DFT results

crystal, symmetry, theory, remark, result
TlBiTi2O6, No. 160, r2SCAN, -, unit cell volume (hexagonal axes) 390.0 Å³; number of formula units Z 3
RuHBr4, No. 15, r²SCAN+rVV10, -, unit cell volume 662.9 Å³; number of atoms in the cell 24
LiBe4In4Al5Si6N20, No. 7, HSE06, -, unit cell volume 816.0 Å³; number of atoms in the cell 80
SnGeSeTe, No. 6, rev-vdW-DF2, -, unit cell volume 222.6 Å³; number of formula units Z 2
Mg2Ge, No. 189, PET-OMAD-S (machine-learned potential), -, unit cell volume (Z = 3) 177.9 Å³
V3CoNi2Si3, P21/c, r2SCAN, -, unit cell volume (Z = 4) 435.6 Å³
SrMgH4, No. 36, HSE06, -, unit cell volume 297.6 Å³; number of atoms in the cell 24; volume per atom 12.40 Å³
GaSe, No. 58, PBEsol, doubtful: two programs disagree under PBEsol, unit cell volume (Z = 4) 205.5 Å³
YNi3B4O12, No. 155, PBE+U, -, unit cell volume (hexagonal axes) 606.6 Å³; number of atoms in the cell 60; volume per atom 10.11 Å³
BaNbSbO6, No. 8, mBEEF, -, unit cell volume 287.6 Å³; number of formula units Z 2
Sc2TiGaC, P4/mmm, r2SCAN, -, unit cell volume (5 atoms) 82.61 Å³; volume per atom 16.52 Å³
beta-SnS, Cmcm, rev-vdW-DF2, -, unit cell volume (8 atoms) 193.3 Å³
In4Ta3NbO16, No. 5, PBEsol, -, unit cell volume 581.0 Å³; number of atoms in the cell 48
C10H7O5W, P-1, r²SCAN+rVV10, -, unit cell volume 473.8 Å³; number of formula units Z 2
TiTaAlC, No. 164, r2SCAN, -, unit cell volume 112.7 Å³; number of formula units Z 2; volume per atom 14.09 Å³
zinc-blende ZnTe, -, r²SCAN+D3(BJ), -, unit cell volume (8 atoms) 221.8 Å³
RuNiPtAl, No. 216, SOGGA, -, unit cell volume (Z = 4) 211.4 Å³; volume per atom 13.21 Å³
HfPtSi, No. 216, PET-OMat-S (machine-learned potential), -, unit cell volume (Z = 4) 226.2 Å³; volume per atom 18.85 Å³
Mn2Te3O8, No. 15, r²SCAN+rVV10, -, unit cell volume (Z = 4) 794.0 Å³
rock-salt AgBr, Fm-3m, r2SCAN, -, unit cell volume 193.7 Å³; number of formula units Z 4; volume per atom 24.21 Å³
rock-salt KBr, No. 225, PBEsol, -, unit cell volume (8 atoms) 278.2 Å³; volume per atom 34.77 Å³
Au2AgInSb, No. 156, PET-OMat-S (machine-learned potential), -, unit cell volume (5 atoms) 116.2 Å³
Ag8V7MoF48, No. 2, r2SCAN, -, unit cell volume (64 atoms) 901.1 Å³
Pd7Ge, No. 225, GFN1-xTB (tight binding), -, unit cell volume (32 atoms) 490.0 Å³
W2IrRu, Cmmm, PET-MAD-S 1.6 (machine-learned potential), -, unit cell volume 118.9 Å³; number of formula units Z 2
CsCuTiN2, No. 115, PBEsol, -, unit cell volume (Z = 1) 86.59 Å³
UCoSn5, No. 123, r2SCAN, doubtful, unit cell volume 161.1 Å³; number of atoms in the cell 7
Ta2W3, No. 166, PBEsol, -, "unit cell volume (hexagonal axes, 15 atoms) 244.2 Å³"
AlCr4Te8, No. 216, r2SCAN, -, unit cell volume (52 atoms) 1451 Å³
LaScAl4, Pmma, SevenNet-l3i5 (machine-learned potential), -, unit cell volume 246.9 Å³; number of atoms in the cell 12; volume per atom 20.58 Å³
Sc3PdAl3Si2, P-62m, r²SCAN+D3(BJ), -, unit cell volume 151.0 Å³; number of atoms in the cell 9
Pd4Al3, No. 71, r2SCAN, -, unit cell volume (14 atoms) 204.5 Å³